[r2SCAN+U shifted to the HSE06 gap] V9O17 (P1): long-wavelength index of refraction = 3.41, high-frequency dielectric constant = 11.6, refractive index n (λ = 589 nm) = 2.54, static electronic birefringence = 0.225, birefringence value (Δn) at λ = 589 nm = 0.427, E_onset (direct absorption, α = 1/μm) = 1.05 eV
[r2SCAN+U shifted to the HSE06 gap] FeInF6 (R-3): long-wavelength index of refraction = 1.52, high-frequency dielectric constant = 2.30, refractive index n (λ = 589 nm) = 1.53, static electronic birefringence = 0.007, birefringence value (Δn) at λ = 589 nm = 0.008, reciprocal dispersive power = 47
[r2SCAN+rVV10 shifted to the HSE06 gap] UH2I2 (P-3m1): long-wavelength index of refraction = 2.45, high-frequency dielectric constant = 6.02, refractive index n (λ = 589 nm) = 2.58, static electronic birefringence = 0.019, birefringence value (Δn) at λ = 589 nm = 0.022, E_onset (direct absorption, α = 1/μm) = 2.66 eV
[r2SCAN shifted to the HSE06 gap] LiNbCoGa (F-43m): long-wavelength index of refraction = 4.70, high-frequency dielectric constant = 22.1, refractive index n (λ = 589 nm) = 7.48, E_onset (direct absorption, α = 1/μm) = 1.70 eV, calculated absorption edge offset above Eg = 0.36 eV, E_onset (direct absorption, α = 10/μm) = 2.07 eV